{"formula": "orthorhombic HfTiGe2(010) slab", "sg": "Amm2", "case": "5.7 Å thick", "xc": "DFT-PBEsol", "average nearest-neighbor distance [Å]": 2.671, "extent of the slab's atomic coordinates along the surface normal [Å]": 4.108, "shortest interatomic distance d_min [Å]": 2.593}